ordered Rb1.5KLi0.5Sb [R-3m]
functional: AM05
computed smallest direct gap: 0.783 eV